Simulation summary

Ca2NiPd3As4 (P-4m2) / r2SCAN meta-GGA / spectral width of the hyperbolic regime: 0.00 eV / average interband dielectric loss factor ε″ over the 800–2500 nm band: 39
PaIr₃ (Pm3̄m) / r2SCAN meta-GGA / shear modulus G: 138 GPa / E-modulus: 356 GPa / Poisson's ratio ν: 0.28 / ρ_calc: 20 g/cm³ / incompressibility K: 275 GPa / universal anisotropy factor AU: 0.03
MgPd₆Ga₈ (R3̄) / r2SCAN meta-GGA / formation energy from the elements: -0.6 eV atom⁻¹
Ba₃MgSn₂ (Ibam) / r2SCAN meta-GGA / bulk modulus K: 22 GPa